r2SCAN+rVV10 run on Ag2VF8 [C2/m] finished: net magnetization = 0.09 μB per atom
r2SCAN run on AgB4O6F [C2] finished: bulk modulus = 40 GPa
r2SCAN with spin–orbit coupling run on Cu2ZrBr6 [R-3] finished: valence-band spin splitting = 0.00 meV, valence-band spin-splitting coefficient α = 0.00 eV Å, magnitude of the conduction-band spin splitting = 0.00 meV, conduction-band spin-splitting constant α = 0.00 eV Å
r2SCAN+D3(BJ) run on C12Br8N4S2 [C2/m], in the unit cell of C12Cl8N4S2 finished: mean nearest-neighbour distance = 1.550 Å, average distance from the Br site to the atoms in its nearest-neighbour shell = 1.871 Å